Computed values

Ca3MoO6 [R3]
functional: r²SCAN+rVV10
total spin moment per formula unit: 0.00 μB

Co2PtNi2Al5 [I4mm]
functional: r2SCAN meta-GGA
remark: another spin order may be lower
total spin moment per formula unit: 2.02 μB

Fe4Co8Ga3Ge [R-3m]
functional: r2SCAN meta-GGA
total spin moment per formula unit: 21.22 μB

YPuTe2 [R-3m]
functional: r²SCAN+rVV10
total spin moment per formula unit: 5.85 μB

Ta3Ni3B [Fd-3m]
functional: DFT (PBE)
total spin moment per formula unit: 0.00 μB

CaMnSe2O8 [C2/m]
functional: DFT (PBEsol)
remark: another spin order may be lower
total spin moment per formula unit: 5.00 μB

TlIn2NpCl6 [C2/m]
functional: r²SCAN+rVV10
total spin moment per formula unit: 0.00 μB

Co39Ni40 [I4/m]
functional: r2SCAN meta-GGA
total spin moment per formula unit: 101.54 μB

La5Ga2Si [I4/mcm]
functional: r2SCAN meta-GGA
total spin moment per formula unit: 0.4 μB

Cs2U3Se8 [C2/m]
functional: r²SCAN+rVV10
total spin moment per formula unit: 2.00 μB

OsBe [Pm-3m]
functional: DFT (PBE)
total spin moment per formula unit: 0.00 μB

Ca5Mn2O8 [Immm]
functional: r2SCAN meta-GGA
total spin moment per formula unit: 0.00 μB

UAu2 [Cmmm]
functional: AM05+SOC
total spin moment per formula unit: 0.00 μB

Ca32Ti7MoN32 [P1]
functional: DFT (PBEsol)
remark: the magnetic order is undecided
total spin moment per formula unit: 1.61 μB

BPSe4 [I-4]
functional: r²SCAN+rVV10
total spin moment per formula unit: 0.00 μB

Cu3Co [Immm]
functional: DFT (PBEsol)
remark: another spin order may be lower
total spin moment per formula unit: 1.33 μB